Simulation summary

[DFT (r2SCAN)] BaAc9ON8H in P4/m: magnetic moment per formula unit = 0.00 μB